BaRh<sub>2</sub>Bi<sub>2</sub> (space group P2<sub>1</sub>/m, No. 11) by r2SCAN+rVV10 → energy above the hull (EAH) 16 meV atom⁻¹, cohesive energy 4.32 eV atom⁻¹, Fermi-level density of states 0.55 per eV per atom, γ<sub>band</sub> 6.45 mJ/(mol K²), density ρ 10.23 g/cc, E<sub>form</sub> (SOC) -0.481 eV atom⁻¹
Sc2NiPt2Zn (space group Ibam) by DFT (r2SCAN) → energy above the hull (EAH) 77 meV atom⁻¹, cohesive energy 5.14 eV atom⁻¹, Fermi-level density of states 0.37 per eV per atom, γ<sub>band</sub> 5.16 mJ/(mol K²), density ρ 10.03 g/cc, E<sub>form</sub> (SOC) -0.873 eV atom⁻¹
CsAuBi<sub>2</sub> (space group P2/m, No. 10) by r2SCAN+rVV10 → energy above the hull (EAH) 0.0 meV atom⁻¹, cohesive energy 2.73 eV atom⁻¹, Fermi-level density of states 0.28 per eV per atom, γ<sub>band</sub> 2.64 mJ/(mol K²), density ρ 8.36 g/cc, E<sub>form</sub> (SOC) -0.302 eV atom⁻¹
V<sub>2</sub>Rh<sub>9</sub>Cu (space group P4/mmm, No. 123) by DFT (r2SCAN) → energy above the hull (EAH) 14 meV atom⁻¹, cohesive energy 5.46 eV atom⁻¹, Fermi-level density of states 0.83 per eV per atom, γ<sub>band</sub> 23.4 mJ/(mol K²), density ρ 11.27 g/cc